TbScSe2 (space group C2/m, no. 12) by r²SCAN → conventional cell volume (16 atoms) 354.9 Å³, volume per atom 22.18 Å³
Hf3STe2Se3 (space group P1, no. 1) by r2SCAN+D3(BJ) → unit cell volume 244.4 Å³, number of atoms in the cell 9, volume per atom 27.15 Å³
Cu2NiSn (space group Pm, no. 6) by PBE → cell volume 114.1 Å³, number of formula units Z 2
CsBaAs (space group P4/nmm, no. 129) by r2SCAN+rVV10 → unit cell volume (6 atoms) 265.9 Å³, volume per atom 44.31 Å³
Ag2Ga2TeSe3 (space group Fmm2, no. 42) by r²SCAN → unit cell volume 838.0 Å³, number of formula units Z 4
CdTiNb2O8 (space group P2, no. 3) by r²SCAN → volume of the unit cell (12 atoms) 141.0 Å³
Mn5Si2 (space group P41212) by r²SCAN → unit-cell volume 716.2 Å³, number of atoms in the cell 56
UNi5 (space group F-43m, no. 216) by PBEsol → unit cell volume (24 atoms) 296.2 Å³
BaSr2Mg2In2 (space group R-3m, no. 166) by r²SCAN → volume of the unit cell (hexagonal axes) 759.6 Å³, number of formula units Z 3
BaSr2As2 (space group P-3m1) by r²SCAN → volume of the conventional unit cell 182.6 Å³, number of formula units Z 1, volume per atom 36.52 Å³
Ba2YCu3O7 (space group Pmmm, no. 47) by r2SCAN, at 300 K with vibrations → unit-cell volume 174.7 Å³, number of formula units Z 1
TiPb2S3Se3 (space group P3m1, no. 156) by r2SCAN+D3(BJ) → conventional cell volume (Z = 1) 218.1 Å³
LiBePO4 (space group Pc) by HSE06 → unit cell volume (Z = 2) 139.4 Å³
Tl2Sn2TeS4 (space group C2/c) by r2SCAN+rVV10 → unit-cell volume (36 atoms) 996.8 Å³
Sr2NiO3Br (space group P4/nmm, no. 129) by HSE06 → conventional cell volume 241.0 Å³, number of formula units Z 2
AlIn2Ga3As6 (space group Cm, no. 8) by PBEsol → conventional cell volume (24 atoms) 588.8 Å³, volume per atom 24.53 Å³
kappa-Al2O3 by MACE-MPA-0 (machine-learned potential) → unit-cell volume 370.6 Å³, number of atoms in the cell 40
Nb2IrCo3 (space group R-3m, no. 166) by PBEsol → conventional cell volume (hexagonal axes) 236.2 Å³, number of atoms in the cell 18
Y3MoN5 (space group Pbcm, no. 57) by r²SCAN → volume of the conventional unit cell 579.2 Å³, number of atoms in the cell 36, volume per atom 16.09 Å³
Mg31TiIrV15O72 (space group P3, no. 143) by r²SCAN → volume of the conventional unit cell (120 atoms) 1195 Å³, volume per atom 9.960 Å³
K2LaYTe4 (space group P2/m, no. 10) by vdW-DF-cx → unit cell volume 291.9 Å³, number of formula units Z 1
LiFeCl6 (space group P-1, no. 2) by PET-OMat-S (machine-learned potential) → conventional cell volume (Z = 1) 179.8 Å³
CuMnSnSe4 (space group Imma, no. 74) by r²SCAN → unit cell volume (Z = 4) 630.0 Å³, volume per atom 22.50 Å³
LaAgMo2O8 (space group I-4, no. 82) by PBEsol → volume of the unit cell 326.2 Å³, number of formula units Z 2, volume per atom 13.59 Å³
GaAl2N3 (space group Cm, no. 8) by HSE06 → cell volume 257.0 Å³, number of atoms in the cell 24
Al2AsSb (space group R3m, no. 160) by PET-OMat-S (machine-learned potential) → unit cell volume (hexagonal axes) 321.8 Å³, number of formula units Z 3, volume per atom 26.81 Å³
Sc5InN6 (space group P2/m, no. 10) by r²SCAN → cell volume V 139.1 Å³, number of atoms in the cell 12
Y3Ga5O12 (space group Ia-3d, no. 230) by PBE → unit-cell volume 1912 Å³, number of formula units Z 8
ScO2 (space group C2/m, no. 12) by r2SCAN+D3(BJ) → cell volume V (12 atoms) 125.3 Å³
ordered Ga0.5Al0.5Sb0.75As0.25 (space group Cm, no. 8) by PBE → cell volume V 453.6 Å³, number of atoms in the cell 16, volume per atom 28.35 Å³
CdIn2SiP4 (space group I-42m, no. 121) by PET-OMAD-S (machine-learned potential) → unit cell volume 369.9 Å³, number of atoms in the cell 16, volume per atom 23.12 Å³
diamond cubic Si (space group Fd-3m, no. 227) by MACE-MPA-0 (machine-learned potential) → cell volume 163.4 Å³, number of atoms in the cell 8, volume per atom 20.43 Å³